Calculated properties

PBE0-1/3 run on triclinic BaB2ZrS3O3 (P1, triclinic) finished: unit cell volume = 177.8 Å³, number of atoms in the cell = 10
r²SCAN+rVV10 run on tetragonal GeS2 (P41212, tetragonal) finished: cell volume V (Z = 4) = 277.0 Å³, volume per atom = 23.08 Å³
r²SCAN+D4 run on trigonal (PSCl3)(SCl3)(PCl6) (P3, trigonal) finished: unit cell volume (Z = 1) = 436.8 Å³, volume per atom = 27.30 Å³
r2SCAN run on Mg3NBi (Pm-3m) finished: cell volume = 84.43 Å³, number of atoms in the cell = 5
r2SCAN run on TiZnAl (Imma) finished: unit cell volume = 182.6 Å³, number of formula units Z = 4
r2SCAN run on Na2CeCuF8 (P-1) finished: unit-cell volume = 160.6 Å³, number of formula units Z = 1
PBEsol run on rhombohedral ordered ZrSe0.25S1.75 (R3m, rhombohedral) finished: volume of the unit cell (hexagonal axes) = 825.4 Å³, number of atoms in the cell = 36
PET-OMat-S (machine-learned potential) run on Cs2SnBrCl3I2 (Aem2) finished: volume of the unit cell (Z = 4) = 1482 Å³, volume per atom = 41.16 Å³